At the r2SCAN+rVV10 level, P-6m2 TaN(10-10) on C2/c SrGa4O7(100) shows a minimum distance across the interface d_min of 1.92 Å and an interfacial dipole of -0.878 eV.
At the r2SCAN+rVV10 level, LaBr3(11-20) covered by NdSb(100) shows a minimum distance across the interface d_min of 2.86 Å and an interfacial dipole of -0.43 eV.
At the r2SCAN+rVV10 level, Cmcm Y3Ge4(001) on P-4m2 InGaP2(100) [zincblende (110)] shows a minimum distance across the interface d_min of 2.59 Å and an interfacial dipole of -1.62 eV.
At the r2SCAN+rVV10 level, rhombohedral GeTe(11-20) covered by Pd2Si(11-21) shows a minimum distance across the interface d_min of 2.48 Å and an interfacial dipole of 0.32 eV.